Nb3HfC4 (No. 65) by r2SCAN → bulk modulus 296 GPa